First-principles data

| crystal | space group | case | method | coefficient of the T-linear term in the electronic heat capacity [mJ/(mol K²)] |
|---|---|---|---|---|
| Fe3Mo | Pm-3n, no. 223 | cell parameters taken from CrFe3 | PBEsol+DMFT | 42.04 |
| ordered Ta2Mo0.5W0.5Fe | P4/mmm, no. 123 | 2/2 superlattice | PBEsol+DMFT | 12.828 |
| ZrNi4P2 | P42/mnm | (001) surface, 5.3 Å film | PBEsol+DMFT | 20.300 |
| HfCrN | P4/nmm | (100) surface, 7.7 Å film | PBEsol+DMFT | 17.853 |